Simulation summary

Crystal & Space group & System & Method & Remark & Result \\
\hline
PbLa2O4 & Fd-3m & - & hybrid DFT (HSE06) & - & ΔEf -2.7 eV/atom \\
In4 N1 P3 & Amm2 & point defect Ru_In (next to 4 P), site fraction 1/16 & r2SCAN+D3(BJ) & doubtful: it includes the strain energy of another functional's geometry & ΔE_sub 0.4 eV \\
Sr(OH)I & Pnma & electrons & HSE06 + SOC & - & absolute Seebeck coefficient S(T = 300 K) at doping level N = 1e+18 cm⁻³ -343 uV/K; absolute Seebeck coefficient S(T = 300 K) at doping level N = 1e+19 cm⁻³ -159 uV/K; absolute Seebeck coefficient S(T = 300 K) at doping level N = 1e+20 cm⁻³ -45 uV/K \\
intermetallic LaMg₄Cu & P-62m & - & DFT (r2SCAN) & metallic, and in good metals electrons carry most of the heat & electronic thermal conductivity from the Wiedemann–Franz law at 300 K 19 W/(m·K); B/G ratio 2.37; longitudinal speed of sound 4.48 km s⁻¹; shear-wave speed cs 2.33 km s⁻¹; Debye sound velocity vD 2.61 km s⁻¹; T_Debye 272 K; κph,min 0.62 W/(m·K) \\